V5Se2S2 (space group #12)
functional: r²SCAN
net magnetic moment: 0.00 μB/atom

ordered Hf0.75Zr0.25O2 (space group #2)
functional: r²SCAN
shear modulus: 121 GPa
Young's modulus: 309 GPa

ordered Sr0.25Ca0.75Se2 (space group #3)
functional: r²SCAN
energy of mixing from SrSe2 and CaSe2 in the C2/c structure: 4.059 meV/atom

NdCuS2 (space group P21/c)
functional: r²SCAN
distance to the next valence band: 0.00 eV

CaAg4F6 (space group #1)
functional: r2SCAN + SOC
valence spin splitting: 47 meV
valence spin splitting coefficient α: 0.17 eV Å
conduction spin splitting: 0.00 meV

C10H11BrN4 (space group #2)
functional: r2SCAN+rVV10
gap slope with pressure: -114 meV/GPa
theoretical gap slope with log volume: 1.37 eV
theoretical least direct gap slope with log volume: 1.07 eV
hydrostatic bulk modulus: 12.0 GPa

Ir7Al (space group #225), mercury incorporated on the aluminum sublattice, site fraction 1/4
functional: r2SCAN+SOC
density of states within about 0.4 eV of the Fermi level: 0.792 states/eV per atom

MgPd3Al2 (space group #123)
functional: r²SCAN
interband ε2 (0.5 eV): 38
interband ε2 (0.75 eV): 28
interband ε2 (1 eV): 24
interband ε2 (1.25 eV): 9.1
interband ε2 (1.5 eV): 4.9
interband ε2 (2 eV): 3.5

Mg2NiSn (space group #216)
functional: r2SCAN+rVV10
theoretical band gap: 0.00 eV

Ba2PtZn3 (space group #69)
functional: r²SCAN
formation energy: -0.45 eV/atom

Zr4GeC2As (space group P-6m2)
functional: HSE06
volume: 16.3 Å³/atom

GeAs2S5 (space group P-1)
functional: r2SCAN+rVV10
density: 3.28 g/cm³
energy above competing phases: 11 meV/atom
cohesive energy: 3.44 eV/atom

MgZrAg2 (space group Fm-3m)
functional: r²SCAN
formation energy: -0.13 eV/atom

Sr6As2PAt3 (space group #12)
functional: GGA-PBEsol
volume: 35.5 Å³/atom

Ca2AuN(021) surface (space group #63), CaAu termination above N
functional: r²SCAN
outer atoms move out from slab middle (Ca): -0.11 Å
outer atoms move out from slab middle (Au): 0.00 Å

Ba3CaBi2O9 (space group P-3m1)
functional: r²SCAN
remark: has imaginary modes
electronic permittivity: 4.99
refractive index: 2.23
birefringence: 0.015
reflectance below the gap: 0.146
electronic polarisability: 32.4 Å³ per formula unit
highest polar longitudinal frequency: 698 cm-1

hafnium (space group #63)
functional: r²SCAN
interband ε2 (0.5 eV): 55
interband ε2 (0.75 eV): 37
interband ε2 (1 eV): 31
interband ε2 (1.25 eV): 29
interband ε2 (1.5 eV): 26
interband ε2 (2 eV): 25

InSbSe3 (space group #156), ultrathin sheet, thickness of 3 layers
functional: PET-MAD-S 1.6+D3(BJ) (machine-learned potential)
cleavage energy: 0.38 J/m2

Rb6Be8O11 (space group P-1)
functional: r²SCAN
energy above hull: 23 meV/atom
cohesive energy: 5.01 eV/atom
density: 3.42 g/cm³

GdCuO3 (space group Pnma), at 300 K
functional: r²SCAN
lattice thermal conductivity: 9.2 W/(m K)
isotopically pure lattice thermal conductivity: 9.3 W/(m K)
lattice thermal conductivity in 100 nm grains: 5.8 W/(m K)
lattice thermal diffusivity: 3.3 mm²/s
isochoric heat capacity: 2.82 MJ/(m³ K)
heat capacity weighted anharmonic linewidth percent of frequency: 1.4

β-AgI (space group P63mc)
functional: vdW-DF3-opt2
bulk modulus: 31 GPa
expt.: bulk modulus = 24 GPa (B4, 295 K)

calcium hexafluorophosphate (space group #115)
functional: r2SCAN+rVV10
volume: 12.7 Å³/atom

Pb2ZrTiO6 (space group Fm-3m)
functional: GGA-PBEsol
lowest optical phonon at the zone centre (negative if imaginary): -140.4 cm⁻¹

potassium tetrafluoroaurate (space group #140), mobile electrons
functional: HSE06 + SOC
highest power factor over relaxation time (300 K): 12 ×10¹⁰ W/(m K² s)
highest power factor over relaxation time (600 K): 14 ×10¹⁰ W/(m K² s)
highest power factor over relaxation time (900 K): 12 ×10¹⁰ W/(m K² s)

TaFeNiRu (space group #47)
functional: r²SCAN
mean Bader basin volume (Ta): 12.8 Å³
mean Bader basin volume (Fe): 11.5 Å³
mean Bader basin volume (Ni): 12.5 Å³
mean Bader basin volume (Ru): 16.4 Å³

Ca3IrCu (space group #59)
functional: r²SCAN
volume: 25.0 Å³/atom

Mn3F8 (space group Cc)
functional: r2SCAN+U+rVV10
electrons per atom (filled shells, Mn 3d): 4.9
band centre from the valence band top (filled shells, Mn 3d): -3.38 eV
electrons per atom (filled shells, F 2p): 5.6
band centre from the valence band top (filled shells, F 2p): -4.23 eV

C32H28Cu2N4O12 (space group #2)
functional: HSE06
sizes of the largest moments within atomic spheres (Cu): 0.75 μB

CaLaPd (space group #107), Ca 2p3/2 level
functional: HSE06
binding energy from the Fermi level: 345.25 eV

Hf3C2N (space group #164)
functional: GGA-PBEsol
density: 13.24 g/cm³
energy above competing phases: 9 meV/atom
states at Fermi level: 0.16 per eV per atom

strontium titanate (space group #11), valence-band holes
functional: r2SCAN + SOC
Seebeck coefficient at 600 K (doping 1e+18 per cm³): 784 μV/K
Seebeck coefficient at 600 K (doping 1e+19 per cm³): 585 μV/K
Seebeck coefficient at 600 K (doping 1e+20 per cm³): 387 μV/K
Seebeck coefficient at 600 K (doping 1e+21 per cm³): 194 μV/K

strontium dialuminate (space group #15), chlorine incorporated on the oxygen sublattice, site 4e, (x, y, z) = (0, 0.47, 0.25), μ limit with the lowest defect E_form
functional: r2SCAN with HSE06 band edges
remark: further charges may be stable
formation energy with Fermi level at valence band top (charge +1): -1.36 eV
formation energy with Fermi level at valence band top (charge -1): 9.44 eV